SnCdS₂ (Cm); MACE-MPA-0+D3(BJ) (machine-learned potential) (remark: doubtful); volume of the unit cell 174.7 Å³; number of formula units Z 2
Hf₂ZrN₂ (R3̄m); rev-vdW-DF2; volume of the unit cell (hexagonal axes, Z = 3) 211.5 Å³; volume per atom 14.10 Å³
TlInP2Se6 (P-1); rVV10; cell volume V 548.4 Å³; number of formula units Z 2
ilmenite-type LiNbO3 (R-3); r2SCAN; conventional cell volume (hexagonal axes) 334.2 Å³; number of formula units Z 6; volume per atom 11.14 Å³
Ta₂GaC MAX phase (P6₃/mmc); MACE-MPA-0 (machine-learned potential); unit cell volume 115.6 Å³; number of formula units Z 2
TiNbMn₃Fe (Cmc2₁); PET-OMat-S (machine-learned potential); conventional cell volume 307.6 Å³; number of atoms in the cell 24
K₃BiAs₆Se₁₂ (P3̄); PBEsol; cell volume V 611.9 Å³; number of atoms in the cell 22
TiTa (R3̄m); PET-OMAD-S (machine-learned potential); volume of the conventional unit cell (hexagonal axes, 6 atoms) 104.2 Å³
Ti₃GaB₂ (Pmmm); PBE; unit cell volume (Z = 2) 148.6 Å³; volume per atom 12.38 Å³
CoNi₃ (P6₃/mmc); PBE; volume of the conventional unit cell 87.52 Å³; number of atoms in the cell 8; volume per atom 10.94 Å³
Co₂PdSi₆ (P3̄m1); PBEsol; unit-cell volume 121.6 Å³; number of atoms in the cell 9
ZnFe2Mo2O10 (P3m1); r²SCAN+U; volume of the unit cell (30 atoms) 400.5 Å³
BaRhSn₂Sb (I4mm); r2SCAN; unit-cell volume 267.8 Å³; number of atoms in the cell 10; volume per atom 26.78 Å³
Cu₂VTe₂S₂ (Cmm2); r²SCAN+D3(BJ); unit-cell volume (Z = 2) 330.6 Å³
MgAl₃ (Cmmm); r2SCAN; conventional cell volume (8 atoms) 138.4 Å³
Na₆H₂Cl₃F (Cm); PBEsol; conventional cell volume (24 atoms) 430.6 Å³; volume per atom 17.94 Å³
CoZn₃O₄ (Pm); MACE-MPA-0 (machine-learned potential); unit cell volume 99.05 Å³; number of formula units Z 1; volume per atom 12.38 Å³
CaMn₂O₄ marokite; r²SCAN+U; unit cell volume 306.3 Å³; number of formula units Z 4
ordered Mg₀.₂Cd₀.₄Zn₀.₄S (C2/m); MACE-MPA-0 (machine-learned potential); unit cell volume 372.3 Å³; number of atoms in the cell 20
Tb₂In₃Sn₃ (Pmmm); r²SCAN+rVV10; conventional cell volume (8 atoms) 198.3 Å³
Li₂ZnGe (F4̄3m); HSE06; conventional cell volume 229.1 Å³; number of formula units Z 4
Zr₂Ni₃Ga₅ (Cmc2₁); r2SCAN; cell volume V 598.0 Å³; number of atoms in the cell 40; volume per atom 14.95 Å³
Ca(OH)2 (P-3m1); r²SCAN+rVV10; unit cell volume 52.50 Å³; number of formula units Z 1
ordered InAl₀.₅Ga₀.₅O₃ (Cm); r²SCAN+D3(BJ); volume of the conventional unit cell 244.1 Å³; number of atoms in the cell 20